Task: estimate the r2SCAN+SOC result for TaMo2 (Cmme, No. 67).
Answer: cell volume (12 atoms) 196.4 Å³

Q: What does AM05 give for WRuIrCo (Pmmm, No. 47)?
A: The volume of the conventional unit cell is 52.24 Å³ and the number of formula units Z is 1.

Task: estimate the DFT-r2SCAN result for magnesium telluride (F-43m, No. 216).
Answer: unit cell volume 270.3 Å³ and number of formula units Z 4

Q: What does PET-MAD-S 1.6 (machine-learned potential) give for Sn2CGe (Cm, No. 8)?
A: The unit-cell volume is 345.5 Å³ and the number of formula units Z is 4.

Q: What does N12 give for Sr3RhC3P2N (Pm, No. 6)?
A: The volume of the conventional unit cell is 419.9 Å³ and the number of atoms in the cell is 20.

Task: estimate the DFT-r2SCAN result for TiV2Tc2 (I4/mmm, No. 139).
Answer: unit-cell volume (Z = 2) 139.7 Å³

Q: What does DFT-PBEsol give for SrCaZrMnO6 (Pmmm, No. 47)?
A: The volume of the conventional unit cell (Z = 1) is 121.8 Å³.

Task: estimate the DFT-r2SCAN result for Ca6PdZn2 (Immm).
Answer: unit cell volume 1075 Å³ and number of atoms in the cell 36

Task: estimate the SCAN result for SiP2O7 (Pa-3).
Answer: cell volume (Z = 4) 446.4 Å³

Task: estimate the DFT-r2SCAN result for CuMo3S4 (P-1, No. 2).
Answer: volume of the conventional unit cell (Z = 2) 273.6 Å³

Task: estimate the DFT-PBEsol result for CdB2H8 (P42nm, No. 102).
Answer: cell volume V 201.2 Å³, number of formula units Z 2 and volume per atom 9.145 Å³

Task: estimate the r2SCAN+rVV10 result for Ca2MgBi2 (Cmc21, No. 36).
Answer: unit-cell volume (Z = 4) 619.8 Å³